Simulation summary

With DFT-r2SCAN, we obtain for InPd2SbBi (C2/m) a unit cell volume (Z = 4) of 455.0 Å³.
With rVV10, we obtain for C10H5ClF2P2OS (P-1) a unit cell volume (Z = 2) of 583.9 Å³.
Calculations on BiAuNaRb (Ama2) with DFT-r2SCAN yield a cell volume of 544.0 Å³ and a number of atoms in the cell of 16.
With DFT-PBE, we obtain for CoSi (Pnma) a unit-cell volume (8 atoms) of 93.21 Å³.
With r²SCAN+U, we obtain for Li2VCO7P (P21) a conventional cell volume (Z = 2) of 261.8 Å³.
Calculations on thortveitite (Sc2Si2O7) (C2/m) with r²SCAN+D3(BJ)-ATM yield a cell volume V (22 atoms) of 251.6 Å³.
With DFT-PBEsol, we obtain for PtS2 (Pnnm) a cell volume of 105.1 Å³, a number of formula units Z of 2 and a volume per atom of 17.52 Å³.
With DFT-r2SCAN, we obtain for RhYB (P63/mmc) a conventional cell volume (Z = 2) of 97.38 Å³ and a volume per atom of 16.23 Å³.
With r²SCAN+rVV10, we obtain for NaH2BS3O12 (P1) a unit cell volume (19 atoms) of 219.1 Å³.
Calculations on LaSH (P-6m2) with DFT-HSE06 yield a unit cell volume (3 atoms) of 54.40 Å³ and a volume per atom of 18.13 Å³.
With DFT-r2SCAN, we obtain for RuNiCu6Rh4 (P-1) a cell volume V (12 atoms) of 149.6 Å³.
With DFT-HSE06, we obtain for ZnHgSSe (Cc) a conventional cell volume of 389.3 Å³, a number of formula units Z of 4 and a volume per atom of 24.33 Å³.
Calculations on CdZn3Be2S4Te2 (P1) with r²SCAN+SOC yield a volume of the unit cell (12 atoms) of 255.1 Å³.
Calculations on TiZrHfCo6Si6 (Fmm2) with SevenNet-0 (machine-learned potential) yield a volume of the unit cell of 796.4 Å³, a number of atoms in the cell of 60 and a volume per atom of 13.27 Å³.
With DFT-r2SCAN, we obtain for Ni4Pt4CoFe (P4mm) a unit cell volume (10 atoms) of 128.1 Å³.
Calculations on Zr7CeSr8O24 (P-1) with r²SCAN0 yield a unit cell volume of 556.8 Å³ and a number of atoms in the cell of 40.